We ran r²SCAN on tetragonal In2GeSe in I-42d, #122 and found that its shear modulus is 22 GPa and its Young's modulus is 57 GPa.
When rhombohedral ordered Cd0.2Zn0.8Se in R3m, #160 is calculated with r²SCAN, the shear modulus is 25.5 GPa, the Young's modulus is 67.3 GPa, the Poisson ratio is 0.32, the density is 5.35 g/cm³, the hydrostatic bulk modulus is 61.3 GPa and the universal anisotropy index is 0.87.